Computed values

We ran r²SCAN+rVV10 on P-6m2 MoC(10-10) on P63/mcm Ti5Si3(10-10) and found that its work per unit area to separate the interface into two free surfaces is 5.01 J/m2, its closest atomic contact across the interface is 2.00 Å and its work function of MoC minus that of Ti5Si3 is 1.61 eV. We ran r²SCAN+rVV10 on Fm-3m Ir(100) on Fm-3m LiF(100) (remark: this method failed a lab check: work of separation) and found that its work per unit area to separate the interface into two free surfaces is 0.597 J/m2. We ran r²SCAN+rVV10 on cesium hydride (100) [Fm-3m]/Y6WO12(11-20) [R-3] and found that its work per unit area to separate the interface into two free surfaces is 0.899 J/m2, its closest atomic contact across the interface is 2.26 Å and its interface dipole is -0.462 eV. We ran r²SCAN+rVV10 on zinc selenide (110) [F-43m]/Ge2ON2(110) [Cmc2_1] and found that its work per unit area to separate the interface into two free surfaces is 0.60 J/m2, its closest atomic contact across the interface is 1.96 Å and its interface dipole is -0.67 eV. When Ni on ZrO2 is measured, the work of adhesion is 0.9 J/m² (liquid metal). When Ni(001) on ZrO2(100) (polar orthorhombic hafnia structure) is calculated with r²SCAN+rVV10 (remark: this method failed a lab check: a work of adhesion's change between two substrates), the reversible work per unit area to separate the interface into two free surfaces is 1.82 J/m2, the effective work of adhesion min(W_sep, 2γ_metal) is 1.82 J/m2 and the θc is 112 degrees. We ran r²SCAN+rVV10 on scandium aluminate (100) [Pnma]/hafnium oxide (110) [Pca2_1] and found that its work per unit area to separate the interface into two free surfaces is 2.44 J/m2, its closest atomic contact across the interface is 2.00 Å and its interface dipole is -0.09 eV. When the silver(111)–sodium tantalate (120) interface is calculated with r²SCAN+rVV10 (remark: this method failed a lab check: a work of adhesion's change between two substrates), the reversible work per unit area to separate the interface into two free surfaces is 0.440 J/m2, the effective work of adhesion min(W_sep, 2γ_metal) is 0.440 J/m2 and the θc is 130 degrees. When P4/mmm NbIr(110) on P4/mmm FePd(100) is calculated with r²SCAN+rVV10, the work per unit area to separate the interface into two free surfaces is 4.21 J/m2, the closest atomic contact across the interface is 2.38 Å and the work function of NbIr minus that of FePd is 0.553 eV. We ran r²SCAN+rVV10 on sodium iodide (100) [Fm-3m]/tin dioxide (100) [P4_2/mnm] and found that its work per unit area to separate the interface into two free surfaces is 0.268 J/m2, its closest atomic contact across the interface is 2.50 Å and its interface dipole is -0.306 eV. When Fd-3m YNi2(100) on Fm-3m Cu(100), fit 2 is calculated with r²SCAN+rVV10, the work per unit area to separate the interface into two free surfaces is 3.53 J/m2, the closest atomic contact across the interface is 2.44 Å and the work function of YNi2 minus that of Cu is -0.568 eV. We ran r²SCAN+rVV10 on platinum ditelluride (0001) [P-3m1]/yttrium oxide (110) [Ia-3] (remark: this method failed a lab check: work of separation) and found that its work per unit area to separate the interface into two free surfaces is 0.456 J/m2. When Pnma SrY2O4(001) on Pm-3m Ca3BiN(110) is calculated with r²SCAN+rVV10, the work per unit area to separate the interface into two free surfaces is 0.76 J/m2, the closest atomic contact across the interface is 2.38 Å and the interface dipole is 0.11 eV. When Im-3m W(100) on Cmcm CaPtO3(011) is calculated with r²SCAN+rVV10 (remark: this method failed a lab check: work of separation), the work per unit area to separate the interface into two free surfaces is 5.65 J/m2. We ran r²SCAN+rVV10 on zirconium dichloride (0001) [R3m]/NaInSe2(10-14) [R-3m] and found that its work per unit area to separate the interface into two free surfaces is 0.24 J/m2, its closest atomic contact across the interface is 3.57 Å and its interface dipole is -0.17 eV. We ran r²SCAN+rVV10 on Ti2AlN(0001) [P6_3/mmc]/TbZn(111) [Pm-3m] and found that its work per unit area to separate the interface into two free surfaces is 3.49 J/m2, its closest atomic contact across the interface is 2.69 Å and its work function of Ti2AlN minus that of TbZn is 1.08 eV. We ran r²SCAN+rVV10 on TmIn3(110) [Pm-3m]/zinc sulfide (110) [F-43m] (remark: this method failed a lab check: work of separation) and found that its work per unit area to separate the interface into two free surfaces is 1.04 J/m2. We ran r²SCAN+rVV10 on the silver(001)–vanadium nitride (110) interface and found that its reversible work per unit area to separate the interface into two free surfaces is 1.98 J/m2, its effective work of adhesion min(W_sep, 2γ_metal) is 1.98 J/m2, its θc is 58 degrees and its metal–substrate distance is 2.21 Å. When Ti5Si4(001) [P4_12_12]/vanadium diboride (10-12) [P6/mmm] is calculated with r²SCAN+rVV10, the work per unit area to separate the interface into two free surfaces is 3.79 J/m2, the closest atomic contact across the interface is 2.03 Å and the work function of Ti5Si4 minus that of VB2 is -0.25 eV. We ran r²SCAN+rVV10 on Ta3S2(010) [Aem2]/lithium bromide (110) [Fm-3m], coincidence cell 2 (remark: this method failed a lab check: work of separation) and found that its work per unit area to separate the interface into two free surfaces is 0.230 J/m2. We ran r²SCAN+rVV10 on NbRu(101) [P4/mmm]/iridium oxide (100) [P4_2/mnm] and found that its work per unit area to separate the interface into two free surfaces is 4.74 J/m2, its closest atomic contact across the interface is 2.06 Å and its work function of NbRu minus that of IrO2 is -1.71 eV. When copper germanide (100) [Pmmn]/NbRh3(111) [Pm-3m] is calculated with r²SCAN+rVV10, the work per unit area to separate the interface into two free surfaces is 4.27 J/m2, the closest atomic contact across the interface is 2.50 Å and the work function of Cu3Ge minus that of NbRh3 is -0.204 eV. When Pnma Ca2SiO4(100) on P63mc ZnO(10-10) is calculated with r²SCAN+rVV10, the work per unit area to separate the interface into two free surfaces is 1.80 J/m2, the closest atomic contact across the interface is 2.02 Å and the interface dipole is -2.33 eV. When hafnium monosilicide (110) [Pnma]/cobalt disilicide (110) [Fm-3m] is calculated with r²SCAN+rVV10, the work per unit area to separate the interface into two free surfaces is 3.28 J/m2, the closest atomic contact across the interface is 2.18 Å and the work function of HfSi minus that of CoSi2 is -1.21 eV. When YGe(001) [Cmcm]/Nb4N5(100) [I4/m] is calculated with r²SCAN+rVV10, the work per unit area to separate the interface into two free surfaces is 1.81 J/m2, the closest atomic contact across the interface is 1.98 Å and the work function of YGe minus that of Nb4N5 is -1.30 eV.